When O on As's site next to interstitial H in zinc-blende GaAs (space group F-43m) is calculated with HSE, the transition level ε(2+/0) measured from the VBM is 0.38 eV and the transition level ε(2+/0) measured down from the CBM is 0.96 eV.
When substitutional Eu on the Zn site (EuZn) in Zn$_{2}$GeSiN$_{4}$ (space group No. 4) (site at 0.08 0 0.37, multiplicity 2, Wyckoff letter a) is calculated with r2SCAN with HSE06 band edges, the transition level ε(+/0) measured from the VBM is 2.39 eV and the transition level ε(+/0) measured down from the CBM is 1.77 eV.